Computed values

With HSE06, we obtain for BeAsP [Pna2_1] a net moment per formula unit of 0.00 μB.
Calculations on Ta3Bi4IO16 [P1] with r2SCAN+rVV10 yield a net moment per formula unit of 0.00 μB.
Calculations on Ir4WV3 [Pmmm] with r2SCAN yield a net moment per formula unit of 0.00 μB.
Calculations on PMnO3 [P4mm] with PBE (remark: not the ground state) yield a net moment per formula unit of 0.01 μB.
With r2SCAN, we obtain for tetragonal GeP [I4mm] a net moment per formula unit of 0.00 μB.
Calculations on InZn2O4 [P2/m] with r2SCAN (remark: the magnetic order is undecided) yield a net moment per formula unit of 0.35 μB.
Calculations on zinc blende cadmium sulfide [F-43m] with optB86b-vdW yield a net moment per formula unit of 0.00 μB.
With rev-vdW-DF2, we obtain for NbS2 [P-6m2] a net moment per formula unit of 0.00 μB.
Calculations on CrBeB [Cmcm] with r2SCAN yield a net moment per formula unit of 1.00 μB.
Calculations on Ag3CoCr3O8 [C2/m] with PBE+U (remark: another spin order may be lower) yield a net moment per formula unit of 2.00 μB.
Calculations on Nb2CrZnB4 [Pmmm] with r2SCAN yield a net moment per formula unit of 0.00 μB.
Calculations on InCdAsTe [R3m] with r2SCAN+rVV10 yield a net moment per formula unit of 0.00 μB.
With r2SCAN+rVV10, we obtain for L-Mg2NF a net moment per formula unit of 0.00 μB.
Calculations on Ba2Ti2Te5 [P-1] with r2SCAN (remark: the magnetic order is undecided) yield a net moment per formula unit of 1.99 μB.
Calculations on PdZn3Pu2 [R-3m] with LDA (remark: not the ground state) yield a net moment per formula unit of 10.86 μB.
With r2SCAN+rVV10, we obtain for alpha-mercury sulfide a net moment per formula unit of 0.00 μB.